Q: What does hybrid DFT (HSE06) give for Ag2SnTe3 [Cmc21]?
A: The unit cell volume (Z = 4) is 812.7 Å³.

Q: What does PET-OMAD-S (machine-learned potential) give for monoclinic Y₂C₃N₆ [C2/m]?
A: The volume of the conventional unit cell is 275.0 Å³ and the number of atoms in the cell is 22.

Q: What does optB88-vdW give for wurtzite zinc telluride?
A: The unit cell volume is 119.9 Å³ and the number of atoms in the cell is 4.

Q: What does rev-vdW-DF2 give for α-platinum dioxide [P-3m1]?
A: The volume of the unit cell is 35.37 Å³ and the number of formula units Z is 1.

Q: What does DFT (r2SCAN) give for rhombohedral CeLi₂TeO₆ [R-3]?
A: The cell volume V (hexagonal axes, 30 atoms) is 355.8 Å³.

Task: estimate the DFT (PBE) result for tetragonal MnSn₂ (manganese distannide) [I4/mcm].
Answer: unit cell volume (Z = 4) 239.0 Å³

Q: What does DFT (PBEsol) give for monoclinic InAlSc₂Y₂Sb₆ [P2/m]?
A: The volume of the conventional unit cell (12 atoms) is 317.4 Å³.

Task: estimate the DFT (PBEsol) result for rhombohedral BiKSTe [R3m].
Answer: unit-cell volume (hexagonal axes) 372.0 Å³ and number of atoms in the cell 12

Task: estimate the DFT (r2SCAN) result for orthorhombic PdNi₂ [Immm].
Answer: volume of the unit cell 72.90 Å³ and number of formula units Z 2

Q: What does DFT (r2SCAN) give for cubic Sc₂MgO₄ [Fd-3m]?
A: The unit-cell volume is 672.2 Å³ and the number of atoms in the cell is 56.

Task: estimate the r²SCAN+D3(BJ) result for zinc-blende gallium nitride.
Answer: unit cell volume 90.72 Å³ and number of formula units Z 4

Task: estimate the MACE-MPA-0 (machine-learned potential) result for rhombohedral YAgSSe [R3m].
Answer: unit cell volume (hexagonal axes, 12 atoms) 278.3 Å³